Calculated properties

CdZnHf4O10 (Amm2) | r²SCAN | unit cell volume: 440.2 Å³ | number of formula units Z: 2
PtAl4 (R-3m) | HSE | unit cell volume (hexagonal axes): 237.9 Å³ | number of formula units Z: 3
Nb3Ni2AgAl15 (Cm) | SevenNet-0 (machine-learned potential) | unit cell volume: 667.5 Å³ | number of atoms in the cell: 42
Na2HfSe3 (C2/m) | GGA-PBE | unit cell volume (24 atoms): 584.2 Å³ | volume per atom: 24.34 Å³
KNi6Sn6 (R-3m) | r2SCAN+rVV10 | unit cell volume (hexagonal axes, 39 atoms): 778.8 Å³
Cs2Hg6S7 (P42nm) | r2SCAN+rVV10 | unit cell volume: 818.7 Å³ | number of atoms in the cell: 30
BaLu2O4 (Fd-3m) | AM05 | unit cell volume: 935.9 Å³ | number of formula units Z: 8 | volume per atom: 16.71 Å³
ScB2N3 (P-6m2) | PBE+D3(BJ) | unit cell volume: 135.1 Å³ | number of formula units Z: 2
Sr3Ru2O7 (I4/mmm) | GGA-PBEsol | unit cell volume: 307.9 Å³ | number of formula units Z: 2
Y2GaSe (Cmcm) | r²SCAN | unit cell volume: 381.8 Å³ | number of formula units Z: 4 | volume per atom: 23.86 Å³
CuCoF6 (P321) | r²SCAN | unit cell volume (Z = 3): 253.2 Å³
MgZrAs (P4/nmm) | r²SCAN | unit cell volume: 116.2 Å³ | number of formula units Z: 2 | volume per atom: 19.37 Å³
ZrTiSi4 (C2/m) | MACE-MPA-0 (machine-learned potential) | unit cell volume: 372.5 Å³ | number of formula units Z: 4 | volume per atom: 15.52 Å³
Be2GeSiN4 (I-4) | r²SCAN | unit cell volume (16 atoms): 140.0 Å³
Hf2TiMo9 (Immm) | HSE | unit cell volume: 389.3 Å³ | number of formula units Z: 2 | volume per atom: 16.22 Å³
Na2Mn(PO4)F (P2_1/c) | r2SCAN+U | unit cell volume (72 atoms): 861.1 Å³
Na2BiInTe4 (P2/m) | MACE-MPA-0 (machine-learned potential) | unit cell volume (Z = 1): 258.9 Å³
HfIr3Ge4 (Pm) | GGA-PBEsol | unit cell volume: 130.7 Å³ | number of formula units Z: 1 | volume per atom: 16.34 Å³
Ti2IrSi2 (Immm) | AM05 | unit cell volume (Z = 2): 145.0 Å³
NbAgIrCu (Pmmm) | PET-MAD-S 1.6 (machine-learned potential) | unit cell volume (Z = 1): 61.74 Å³
HfVAl6 (P4/mmm) | HSE | unit cell volume: 126.2 Å³ | number of atoms in the cell: 8 | volume per atom: 15.78 Å³
TiNb2C (Pmn2_1) | GGA-PBEsol | unit cell volume (Z = 2): 115.1 Å³ | volume per atom: 14.38 Å³
RuWNiAl (F-43m) | GGA-PBEsol | unit cell volume (16 atoms): 211.5 Å³ | volume per atom: 13.22 Å³
NbP (P6_3/mmc) | r2SCAN+rVV10 | unit cell volume: 64.28 Å³ | number of formula units Z: 2